Calculated properties

We ran r²SCAN+rVV10 on C7H9AgF4O4S2 (P-1) and found that its bulk over shear modulus is 2.91, its longitudinal sound speed is 3.26 km/s, its transverse sound speed is 1.58 km/s, its mean sound speed is 1.78 km/s, its Debye temperature is 241 K and its minimum lattice thermal conductivity is 0.74 W/(m K).
We ran r²SCAN+rVV10 on N1 Se1 Ta1 (R-3m) and found that its bulk over shear modulus is 1.88, its longitudinal sound speed is 3.48 km/s, its transverse sound speed is 1.94 km/s, its mean sound speed is 2.16 km/s, its Debye temperature is 252 K and its minimum lattice thermal conductivity is 0.63 W/(m K).
We ran r²SCAN+rVV10 on Cu2 Ge1 Te4 (I-42m) (remark: metallic, and in good metals electrons carry most of the heat) and found that its bulk over shear modulus is 3.74, its longitudinal sound speed is 2.93 km/s, its transverse sound speed is 1.30 km/s, its mean sound speed is 1.47 km/s, its Debye temperature is 145 K and its minimum lattice thermal conductivity is 0.34 W/(m K).
We ran r²SCAN on Sc2FeCo3 (R-3m) (remark: metallic, and in good metals electrons carry most of the heat) and found that its bulk over shear modulus is 3.25, its longitudinal sound speed is 5.50 km/s, its transverse sound speed is 2.57 km/s, its mean sound speed is 2.89 km/s, its Debye temperature is 358 K and its minimum lattice thermal conductivity is 1.0 W/(m K).
When calcium iron cobalt carbide (CaFeCoC2) (I-4m2) is calculated with r²SCAN (remark: metallic, and in good metals electrons carry most of the heat), the bulk over shear modulus is 1.81, the longitudinal sound speed is 6.95 km/s, the transverse sound speed is 3.92 km/s, the mean sound speed is 4.36 km/s, the Debye temperature is 575 K and the minimum lattice thermal conductivity is 1.6 W/(m K).
When BaSrAu2As2 (P-3m1) is calculated with r²SCAN+rVV10 (remark: metallic, and in good metals electrons carry most of the heat), the bulk over shear modulus is 1.69, the longitudinal sound speed is 3.71 km/s, the transverse sound speed is 2.13 km/s, the mean sound speed is 2.37 km/s, the Debye temperature is 239 K and the minimum lattice thermal conductivity is 0.51 W/(m K).
We ran r²SCAN+U on ZnCr2GeO6 (R3) and found that its bulk over shear modulus is 2.12, its longitudinal sound speed is 7.88 km/s, its transverse sound speed is 4.24 km/s, its mean sound speed is 4.73 km/s, its Debye temperature is 659 K and its minimum lattice thermal conductivity is 2.0 W/(m K).
We ran r²SCAN on yttrium gold aluminum silicide (Y2Au4AlSi3) (P-4m2) (remark: metallic, and in good metals electrons carry most of the heat) and found that its bulk over shear modulus is 2.35, its longitudinal sound speed is 4.52 km/s, its transverse sound speed is 2.35 km/s, its mean sound speed is 2.63 km/s, its Debye temperature is 296 K and its minimum lattice thermal conductivity is 0.73 W/(m K).
When intermetallic Sc5Ti (Cmmm) is calculated with r²SCAN (remark: metallic, and in good metals electrons carry most of the heat), the bulk over shear modulus is 2.25, the longitudinal sound speed is 5.51 km/s, the transverse sound speed is 2.91 km/s, the mean sound speed is 3.26 km/s, the Debye temperature is 337 K and the minimum lattice thermal conductivity is 0.76 W/(m K).
When intermetallic Pd9AuGa2 (P4/mmm) is calculated with r²SCAN (remark: metallic, and in good metals electrons carry most of the heat), the bulk over shear modulus is 4.46, the longitudinal sound speed is 4.38 km/s, the transverse sound speed is 1.82 km/s, the mean sound speed is 2.06 km/s, the Debye temperature is 249 K and the minimum lattice thermal conductivity is 0.74 W/(m K).
When silver rhodium fluoride (AgRh2F12) (P-1) is calculated with r²SCAN+rVV10, the bulk over shear modulus is 2.24, the longitudinal sound speed is 2.90 km/s, the transverse sound speed is 1.53 km/s, the mean sound speed is 1.72 km/s, the Debye temperature is 217 K and the minimum lattice thermal conductivity is 0.60 W/(m K).
We ran r²SCAN on intermetallic ScAl (Pbam) (remark: metallic, and in good metals electrons carry most of the heat) and found that its bulk over shear modulus is 1.70, its longitudinal sound speed is 6.82 km/s, its transverse sound speed is 3.91 km/s, its mean sound speed is 4.35 km/s, its Debye temperature is 481 K and its minimum lattice thermal conductivity is 1.1 W/(m K).
When intermetallic ErGa (Cmcm) is calculated with r²SCAN (remark: metallic, and in good metals electrons carry most of the heat), the bulk over shear modulus is 1.50, the longitudinal sound speed is 4.10 km/s, the transverse sound speed is 2.43 km/s, the mean sound speed is 2.70 km/s, the Debye temperature is 283 K and the minimum lattice thermal conductivity is 0.62 W/(m K).
We ran r²SCAN on intermetallic NiRh5Al4 (P4/mmm) (remark: metallic, and in good metals electrons carry most of the heat) and found that its bulk over shear modulus is 1.94, its longitudinal sound speed is 6.51 km/s, its transverse sound speed is 3.60 km/s, its mean sound speed is 4.01 km/s, its Debye temperature is 506 K and its minimum lattice thermal conductivity is 1.4 W/(m K).
When intermetallic Ag7Ga (Fm-3m) is calculated with r²SCAN (remark: metallic, and in good metals electrons carry most of the heat), the bulk over shear modulus is 3.53, the longitudinal sound speed is 3.76 km/s, the transverse sound speed is 1.71 km/s, the mean sound speed is 1.92 km/s, the Debye temperature is 223 K and the minimum lattice thermal conductivity is 0.60 W/(m K).
When B2 P1 Rh6 (C2/m) is calculated with r²SCAN (remark: metallic, and in good metals electrons carry most of the heat), the bulk over shear modulus is 3.28, the longitudinal sound speed is 5.79 km/s, the transverse sound speed is 2.70 km/s, the mean sound speed is 3.04 km/s, the Debye temperature is 387 K and the minimum lattice thermal conductivity is 1.1 W/(m K).
We ran r²SCAN+U on MgNi2O4 (Cmcm) (remark: metallic, and in good metals electrons carry most of the heat) and found that its bulk over shear modulus is 2.17, its longitudinal sound speed is 7.52 km/s, its transverse sound speed is 4.01 km/s, its mean sound speed is 4.48 km/s, its Debye temperature is 643 K and its minimum lattice thermal conductivity is 2.0 W/(m K).
When samarium manganese silicide (SmMn2Si2) (I4/mmm) is calculated with r²SCAN (remark: metallic, and in good metals electrons carry most of the heat), the bulk over shear modulus is 1.35, the longitudinal sound speed is 5.54 km/s, the transverse sound speed is 3.38 km/s, the mean sound speed is 3.74 km/s, the Debye temperature is 430 K and the minimum lattice thermal conductivity is 1.0 W/(m K).
When intermetallic CuZn13 (C2/m) is calculated with r²SCAN (remark: metallic, and in good metals electrons carry most of the heat), the bulk over shear modulus is 4.53, the longitudinal sound speed is 3.99 km/s, the transverse sound speed is 1.65 km/s, the mean sound speed is 1.86 km/s, the Debye temperature is 230 K and the minimum lattice thermal conductivity is 0.69 W/(m K).
When BaC2O4·2H2O (P21/c) is calculated with r²SCAN+rVV10, the bulk over shear modulus is 2.49, the longitudinal sound speed is 4.60 km/s, the transverse sound speed is 2.35 km/s, the mean sound speed is 2.64 km/s, the Debye temperature is 358 K and the minimum lattice thermal conductivity is 1.1 W/(m K).
We ran r²SCAN on palladium gold selenide (Pd8AuSe2) (Cm) (remark: metallic, and in good metals electrons carry most of the heat) and found that its bulk over shear modulus is 5.83, its longitudinal sound speed is 4.00 km/s, its transverse sound speed is 1.50 km/s, its mean sound speed is 1.70 km/s, its Debye temperature is 200 K and its minimum lattice thermal conductivity is 0.61 W/(m K).
When radium lead phosphide (RaPb2P2) (R-3m) is calculated with r²SCAN+rVV10, the bulk over shear modulus is 1.60, the longitudinal sound speed is 3.01 km/s, the transverse sound speed is 1.76 km/s, the mean sound speed is 1.95 km/s, the Debye temperature is 185 K and the minimum lattice thermal conductivity is 0.37 W/(m K).
We ran r²SCAN on intermetallic Sc3CoRuGa4 (P-6) (remark: metallic, and in good metals electrons carry most of the heat) and found that its bulk over shear modulus is 1.84, its longitudinal sound speed is 5.50 km/s, its transverse sound speed is 3.09 km/s, its mean sound speed is 3.44 km/s, its Debye temperature is 403 K and its minimum lattice thermal conductivity is 1.0 W/(m K).
When intermetallic Y3Pd2Ag (P4/mmm) is calculated with r²SCAN (remark: metallic, and in good metals electrons carry most of the heat), the bulk over shear modulus is 2.76, the longitudinal sound speed is 4.20 km/s, the transverse sound speed is 2.08 km/s, the mean sound speed is 2.33 km/s, the Debye temperature is 247 K and the minimum lattice thermal conductivity is 0.59 W/(m K).